Simulation summary

| compound | symmetry | theory | energy of mixing from PbNb2O6 and PbTa2O6 in the C2/m structure [meV/atom] |
|---|---|---|---|
| PbTaNbO6 | Cm | r2SCAN+rVV10 | -1.060 |